Computed values

We ran PBEsol+D3 on Mg2HgSSe2 in I-4m2 and found that its unit cell volume (12 atoms) is 303.5 Å³ and its volume per atom is 25.29 Å³.

When monoclinic ordered In1.5Ga0.5Te5 in Cm, No. 8 is calculated with PET-MAD-S 1.6+D3(BJ) (machine-learned potential), the unit cell volume (28 atoms) is 949.1 Å³ and the volume per atom is 33.90 Å³.